Simulation summary

Within r2SCAN, the (11-22) face of trigonal Al12CaSi4O27 (P-3, #147) (outermost layer O (out of 3 O), subsurface a half-occupied layer of O, 2 O (out of 3 O) and O) is found to have an occupied surface-state energy relative to the VBM of 1.26 eV, an empty surface state depth below EC of 1.14 eV and a half the trace of the surface stress tensor (tensile positive) of 1.8 N/m.
The (112) surface of HfZr3O8 (P-1) (ending in 2 O over 2 O and 2 O) was studied in r2SCAN, where its occupied surface-state energy relative to the VBM equals 0.33 eV and its half the trace of the surface stress tensor (tensile positive) equals 3.1 N/m.